Simulation summary

r2SCAN+rVV10 gives Sc2SiS (I41/amd) (temperature: 300, grain: 20) a four-phonon scattering rate of heat-carrying phonons normalized to their total rate at 300 K (Boltzmann equation, r2SCAN functional) of 11.0 % and a phonon MFP at 50% of cumulative κL at 300 K from the Boltzmann transport equation with r2SCAN of 44.1 nm.

DFT (r2SCAN) predicts that CrSc3O6 (R-3) (temperature: 300) has a four-phonon scattering rate of heat-carrying phonons normalized to their total rate at 300 K (Boltzmann equation, r2SCAN functional) of 2.3 % and a phonon MFP at 50% of cumulative κL at 300 K from the Boltzmann transport equation with r2SCAN of 63.8 nm.